Calculated properties

At the r²SCAN level, CoPdCu2N [P4/mmm] shows a volume of the conventional unit cell of 56.43 Å³ and a number of atoms in the cell of 5.

At the r²SCAN+rVV10 level, CdF<sub>6</sub>PbSr [#164] shows a cell volume V (Z = 2) of 274.7 Å³ and a volume per atom of 15.26 Å³.

According to AM05, BiCsF<sub>6</sub>K [#156] has a unit cell volume of 176.7 Å³ and a number of atoms in the cell of 9.

According to SOGGA, NTiV [#129] has a unit cell volume (6 atoms) of 64.38 Å³ and a volume per atom of 10.73 Å³.